At the r2SCAN+rVV10 and r2SCAN level, CaBi2O(BO3)2 (Pnma) shows a Fröhlich polaron constant α of conduction electrons of 2.53, a polaron binding energy E_pol (electron) of 128 meV, an electron polaron mass of 1.0 m0, a Fröhlich coupling constant α for holes of 2.93, a polaron binding energy E_p (holes) of 150 meV and a hole polaron effective mass of 1.6 m0.